* Ag8Cu8Hg8CrGe7S32 [I-4, no. 82]: r2SCAN (remark: with spin-orbit coupling) energy relative to competing phases 26 meV/atom
* MoSn16Ge15Si31As [P1, no. 1]: r2SCAN energy relative to competing phases 167 meV/atom, cohesion energy 3.98 eV/atom
* FeScTaO5 (iron scandium tantalum oxide) [P-1, no. 2]: r2SCAN+U energy relative to competing phases 32 meV/atom
* Y-Th-Ru compound Y2ThRu6 [C2/c, no. 15]: r2SCAN energy relative to competing phases 23 meV/atom